When Ba3Zn6Si4TeO20 (space group C2/m) is calculated with r²SCAN, the Te 5s electron count per atom (filled states) is 0.7, the occupied Te 5s band centre relative to the VBM is -9.24 eV, the Te 5p electron count per atom (filled states) is 1.2, the occupied Te 5p band centre relative to the VBM is -5.36 eV, the O 2p electron count per atom (filled states) is 5.3 and the occupied O 2p band centre relative to the VBM is -2.94 eV.